Simulation summary

[r2SCAN] monoclinic Ga2CuBa8 (C2/m): 44 component of the elastic stiffness tensor in Voigt notation = 11.7 GPa, 55 component of the elastic stiffness tensor in Voigt notation = 6.7 GPa, 66 component of the elastic stiffness tensor in Voigt notation = 12.0 GPa, 15 component of the elastic stiffness tensor in Voigt notation = -1.1 GPa, 25 component of the elastic stiffness tensor in Voigt notation = 0.3 GPa, 35 component of the elastic stiffness tensor in Voigt notation = -1.9 GPa
[r2SCAN] monoclinic TiZr5N6 (C2/m): unscreened plasma energy of the conduction electrons = 7.66 eV, minimum principal-axis bare plasma energy ħω_p,min = 7.58 eV, lowest bulk plasmon energy = 3.21 eV, transparency bandwidth above the plasmon resonance = 0.00 eV, negative of the ratio of the real to the imaginary part of the permittivity at 633 nm = 4.7, fraction of incident sunlight absorbed by an opaque specimen = 15 %